Computed values

r²SCAN predicts that MgO$_4$SnZn$_2$ (P2/m) has an E$_{form}$ of -1.57 eV/atom.